Calculated properties

According to r2SCAN meta-GGA, TaWMo₂ (Fm3̄m) has a volume of the unit cell (Z = 4) of 258.6 Å³.
According to DFT-LDA, corundum-type dititanium trioxide (R3̄c) has a volume of the unit cell (hexagonal axes) of 297.2 Å³ and a number of formula units Z of 6.
According to DFT (PBEsol), Nb3CN (R3m) has a volume of the unit cell (hexagonal axes, 15 atoms) of 187.1 Å³ and a volume per atom of 12.47 Å³.
At the r2SCAN meta-GGA level, Re7MnB16 (P-6m2) shows a volume of the unit cell of 214.1 Å³ and a number of atoms in the cell of 24.
According to r2SCAN meta-GGA, WTi₃C₄ (I4/mmm) has a volume of the unit cell of 161.7 Å³, a number of formula units Z of 2 and a volume per atom of 10.10 Å³.
At the r2SCAN+rVV10 level, GaSc₃Se₃Te₃ (Pm) shows a volume of the unit cell of 277.8 Å³ and a number of formula units Z of 1.
According to r2SCAN meta-GGA, Ca₂Ga₂SiO₆(OH)₂ (I4̄2m) has a volume of the unit cell of 711.6 Å³ and a number of formula units Z of 4.
According to r2SCAN meta-GGA, Ca₂Ni₇ (R3̄m) has a volume of the unit cell (hexagonal axes) of 751.7 Å³ and a number of atoms in the cell of 54.
At the r2SCAN meta-GGA level, SrY2O4 (Cmcm) shows a volume of the unit cell of 416.1 Å³ and a number of formula units Z of 4.
According to BEEF-vdW, Li2CaO2 (P-3m1) has a volume of the unit cell (5 atoms) of 54.20 Å³.
According to PET-MAD-S 1.6 (machine-learned potential), Ti4ZrC4 (I4/m) has a volume of the unit cell of 216.4 Å³ and a number of atoms in the cell of 18.
According to r2SCAN+D3(BJ)-ATM, Li₂HgSiS₃Te (Cm) has a volume of the unit cell (Z = 2) of 359.2 Å³ and a volume per atom of 22.45 Å³.
At the DFT-LDA level, diamond-cubic germanium (Fd3̄m) shows a volume of the unit cell (8 atoms) of 178.6 Å³.
According to MACE-MPA-0 (machine-learned potential), NpAu2Ge2 (Fmmm) (remark: not the ground state) has a volume of the unit cell (20 atoms) of 406.3 Å³.
According to PET-MAD-S 1.6 (machine-learned potential), BaSF (C2/m) has a volume of the unit cell of 273.0 Å³ and a number of formula units Z of 4.
According to DFT (PBEsol), TiSiC₂ (P3m1) has a volume of the unit cell (Z = 3) of 139.4 Å³.
At the DFT (PBE) level, vacancy-ordered double perovskite cesium hexachloropalladate shows a volume of the unit cell of 1180 Å³ and a number of atoms in the cell of 36.
According to r2SCAN meta-GGA, Zn₃In₃Si₂TaO₁₄ (P321) has a volume of the unit cell of 281.2 Å³ and a number of atoms in the cell of 23.
At the PET-OMAD-S (machine-learned potential) level, TiMoC (P3m1) shows a volume of the unit cell (3 atoms) of 36.82 Å³ and a volume per atom of 12.27 Å³.
At the r2SCAN+U level, Sr₂FeGaO₅ (Cmc2₁) shows a volume of the unit cell of 473.4 Å³ and a number of atoms in the cell of 36.
At the MACE-MPA-0 (machine-learned potential) level, cubic lanthanum aluminum oxide (Pm3̄m) shows a volume of the unit cell of 55.51 Å³ and a number of atoms in the cell of 5.
At the DFT (PBEsol) level, Nb₅GaSn₂ (C2/c) (remark: doubtful: it relaxed to a cell whose proportions differ from the given one's by over 8%) shows a volume of the unit cell (Z = 4) of 574.0 Å³ and a volume per atom of 17.94 Å³.
According to DFT (PBEsol), LiNbO3-type zinc tin trioxide (R3c) has a volume of the unit cell (hexagonal axes) of 339.5 Å³, a number of formula units Z of 6 and a volume per atom of 11.32 Å³.
According to PBEsol+U, NaAlS₂ (R3̄m) has a volume of the unit cell (hexagonal axes, 12 atoms) of 254.3 Å³ and a volume per atom of 21.19 Å³.
According to SevenNet-0 (machine-learned potential), Ta₅W₆Mo (Immm) has a volume of the unit cell (24 atoms) of 405.9 Å³.
At the r2SCAN meta-GGA level, Na₂SrSnS₄ (Fmm2) shows a volume of the unit cell of 768.3 Å³ and a number of atoms in the cell of 32.
According to DFT (PBEsol), Mn₂STe (P3m1) (remark: not the ground state) has a volume of the unit cell of 100.3 Å³, a number of formula units Z of 1 and a volume per atom of 25.07 Å³.
At the DFT (PBEsol) level, Mn₅Ru (Amm2) shows a volume of the unit cell (Z = 2) of 130.6 Å³.
According to r2SCAN+rVV10, NaLi₂P (Fm3̄m) has a volume of the unit cell (Z = 4) of 239.0 Å³ and a volume per atom of 14.94 Å³.
According to r2SCAN meta-GGA, ScAg5 (F-43m) has a volume of the unit cell (Z = 4) of 447.3 Å³.
According to r2SCAN meta-GGA, PdHgCu₃ (C2/c) has a volume of the unit cell of 278.7 Å³, a number of formula units Z of 4 and a volume per atom of 13.93 Å³.
At the PET-MAD-S 1.6 (machine-learned potential) level, Cs₄AuIBrCl (P2/m) shows a volume of the unit cell of 391.4 Å³, a number of formula units Z of 1 and a volume per atom of 48.92 Å³.